Calculated properties

r2SCAN meta-GGA predicts that Ca₂Pt₂In₃Ge [Cm, #8] has a reflectance (450 nm) of 51 %, a reflectance (550 nm) of 50 %, a reflectance (633 nm) of 53 % and a reflectance (650 nm) of 54 %.
r2SCAN meta-GGA predicts that V₂Ru₃Ir₃ [Pm, #6] (remark: metallic, and in good metals electrons carry most of the heat) has a bulk over shear modulus of 1.83, a longitudinal sound speed of 6.08 km/s, a transverse sound speed of 3.42 km/s, a mean sound speed of 3.80 km/s, a Debye temperature of 474 K and a minimum lattice thermal conductivity of 1.3 W/(m K).
PBEsol+DMFT gives Fe4Ti3Si [Im-3m] a largest lasting moment of a d shell in the paramagnet of 0.059 μB, a largest instantaneous moment of a d shell of 1.642 μB and a mass enhancement of the quasiparticles of 1.275.
DFT (PBEsol) gives ScCd3AlO6 [R3m] a bulk modulus of 137 GPa.
r2SCAN meta-GGA predicts that Hf2CrN3 [Immm] (+0.75% biaxial strain in the (001) plane) has a longest distance from Cr to its first shell of neighbours of 2.257 Å and a strain normal to the (001) plane of -0.507 %.
r2SCAN meta-GGA gives La₂Mn₃Cu₉As₇ [P6̄, #174] a magnetisation of 0.17 T and a spin polarisation at Fermi level of -21 %.
HSE06 hybrid DFT gives PbSrBiSbO₆ [F4̄3m, #216] a calculated smallest direct gap of 2.477 eV and a hole mass (harmonic mean over directions) of 0.584 m_e.
r2SCAN+rVV10 predicts that C₁₂H₁₈BrN₄O₃Re [P1̄, #2] has a nearest neighbours (N–H) of 1.02 Å, a nearest neighbours (H–C) of 1.08 Å, a nearest neighbours (C–O) of 1.16 Å, a nearest neighbours (N–C) of 1.35 Å, a nearest neighbours (Re–C) of 1.90 Å and a nearest neighbours (H–Br) of 2.28 Å.